Computed values

According to PBEsol+DMFT, CrIr3 (Pm-3m) (+1.5% biaxial strain in the (110) plane) has a γ of 19.500 mJ/(mol K²).